compound & symmetry & functional & result \\
\hline
LaYInCd & F$\bar{4}$3m, No. 216 & PBEsol & cell volume V 438.5 Å³; number of atoms in the cell 16 \\
NbMoW$_2$Se$_8$ & Pmm2, No. 25 & LDA & cell volume V 238.9 Å³; number of atoms in the cell 12 \\
SeI & Aea2 & rev-vdW-DF2 & cell volume V 528.1 Å³; number of formula units Z 8; volume per atom 33.01 Å³ \\
Zr6MnSn2 & P-62m & optPBE-vdW & cell volume V 195.2 Å³; number of atoms in the cell 9 \\
ZnNi$_2$F$_6$ & P4$_2$/mnm, No. 136 & r²SCAN+U & cell volume V 203.0 Å³; number of formula units Z 2 \\
cubic double perovskite Ba$_2$BiTaO$_6$ & - & r2SCAN & cell volume V 638.9 Å³; number of atoms in the cell 40 \\
silicon (Si) & P2/m, No. 10 & r2SCAN & cell volume V 179.0 Å³; number of atoms in the cell 8 \\
Al(SO$_4$)F & C2/c, No. 15 & HSE06 & cell volume V (Z = 4) 309.1 Å³ \\
SrLaInSn & F$\bar{4}$3m, No. 216 & PBEsol & cell volume V 485.8 Å³; number of formula units Z 4 \\
BaCaGe & Pnma, No. 62 & PBEsol & cell volume V (12 atoms) 385.1 Å³; volume per atom 32.09 Å³ \\
Zr3Se2S & R32 & r2SCAN & cell volume V (hexagonal axes) 349.0 Å³; number of atoms in the cell 18 \\
KHf2N3 & I4/mmm & PBE & cell volume V 186.8 Å³; number of atoms in the cell 12; volume per atom 15.57 Å³ \\
Hg$_5$ZnSe$_5$Te & Pmm2, No. 25 & PBEsol+D3 & cell volume V 343.7 Å³; number of formula units Z 1 \\
ScGaN$_2$ & Amm2, No. 38 & PBEsol & cell volume V 249.4 Å³; number of formula units Z 6 \\
Pt$_3$NiSi$_4$ & Pm, No. 6 & PET-OMat-S (machine-learned potential) & cell volume V (Z = 1) 116.3 Å³ \\
Li$_3$(OH)$_2$I & Pmmn, No. 59 & r²SCAN+rVV10 & cell volume V (16 atoms) 228.5 Å³ \\
D019 MoCo$_3$ & - & PBEsol & cell volume V (8 atoms) 88.41 Å³ \\
MgHfBi & P4/nmm, No. 129 & HSE06 & cell volume V (6 atoms) 143.4 Å³ \\
La$_2$PAs & Imma, No. 74 & PBEsol & cell volume V 883.0 Å³; number of formula units Z 8 \\
ZrSnSe$_4$ & P2/m, No. 10 & r2SCAN & cell volume V 165.7 Å³; number of atoms in the cell 6 \\
SrAgGaN & P4/nmm, No. 129 & PET-MAD-S 1.6 (machine-learned potential) & cell volume V 153.0 Å³; number of formula units Z 2 \\
NbPdGe & P6$_3$mc, No. 186 & PBEsol & cell volume V (6 atoms) 93.87 Å³ \\
CdHgSe2 & I-42d & vdW-DF3-opt2 & cell volume V (16 atoms) 468.4 Å³ \\
Mn$_7$Rh$_8$S & Pm$\bar{3}$m, No. 221 & r²SCAN+rVV10 & cell volume V 220.3 Å³; number of atoms in the cell 16; volume per atom 13.77 Å³ \\